Formula  Space group  Theory  Maximum principal index of refraction at λ = 1550 nm
MgCd3S4  Pmn21  r2SCAN+rVV10 with the gap of HSE06, with independent particles  2.22